Calculated properties

Sr2Cu2Ag (Immm); r2SCAN; ρλ product along the least favorable axis: 29.0 ×10⁻¹⁶ Ω m²
Zr2ZnN (No. 12); HSE12s; cell volume per atom: 16.2 Å³ per atom
2H-MoS2 (No. 194), phosphorus atom occupying a sulfur lattice site neighboring the molybdenum vacancy; r2SCAN (remark: P_S–v_Mo(0) can rearrange into a lower defect; P_S–v_Mo(-1) can rearrange into a lower defect; P_S–v_Mo can rearrange into a lower defect); (0/−1) CTL above the VBM: 0.11 eV
Li3Au (No. 225); r2SCAN; real part of the dielectric function at 633 nm: -17; absorptive part ε2 of the complex permittivity for 633 nm light: 4.3
BaCuSF (No. 129); r2SCAN; cell volume per atom: 19.0 Å³ per atom
LaIr2P (No. 180); r2SCAN; compression modulus: 182 GPa
In3AlP3Sb (No. 8), in the Ga3AlP3Sb lattice; PBEsol; lowest optical phonon frequency at Γ (imaginary shown as negative): -35.69 cm-1
HfZr2AgN (P4/mmm); r2SCAN; bare intraband plasma frequency ħω_p: 4.03 eV; lowest unscreened intraband plasma energy over electric-field directions: 3.84 eV; lowest plasmon frequency: 15.36 eV; solar absorptance of an opaque sample: 48 %; VLT (10 nm film): 24 %; spectral extent of optical hyperbolicity: 0.00 eV
Ti2Fe3Si (No. 194); PBEsol; magnetic moment per atom: 0.59 μB/atom
In3Al2AsSb4 (No. 160), (10-10)-plane biaxial strain: -2%; r2SCAN; lowest optical phonon frequency at Γ (imaginary shown as negative): 26.75 cm-1
Li7Ge2 (No. 65), valence-band holes; r2SCAN+SOC (remark: The undoped crystal's own electrons and holes change the coefficient by 10 μV/K or more up to 10²¹ per cm³ at 300 K, up to 10²¹ at 600 K and up to 10²¹ at 900 K, and the second set's often at heavier doping and lower temperature too. Those values, of which some even have their sign reversed, hang on the overlap, and on giving electrons and holes the same relaxation time. r2SCAN can close a real gap. HSE06 gives these bands no gap); Seebeck coefficient at 300 K and a carrier concentration of 1e+18 cm⁻³: -5 uV/K; Seebeck coefficient at 300 K and a carrier concentration of 1e+19 cm⁻³: -5 uV/K; Seebeck coefficient at 300 K and a carrier concentration of 1e+20 cm⁻³: -5 uV/K; Seebeck coefficient at 300 K and a carrier concentration of 1e+21 cm⁻³: -5 uV/K
CaHBr (Cmcm); r2SCAN+rVV10; energy above the ground-state hull: 17 meV atom⁻¹; cohesive energy of the solid: 3.54 eV per atom; theoretical density: 3.19 g/cc [expt.: CaHBr (PbClF type, P4/nmm): density = 3.38 g/cm³ (298 K)]
In2AlNSb2 (No. 22); r2SCAN; near-Fermi-level density of states (DOS, window half-width ≈ 0.2 eV): 0.421 states/eV per atom
BaAgSnTe3 (No. 11); HSE06; calculated band-gap energy: 0.00 eV
Cd3BeSeTe3 (Pmm2); PBEsol (remark: doubtful); average electronic part of the relative permittivity: 8.340; directionally averaged long-wavelength refractive index: 2.888
Zr2Ni3CuIn2 (No. 156); r2SCAN; cell volume per atom: 16.1 Å³ per atom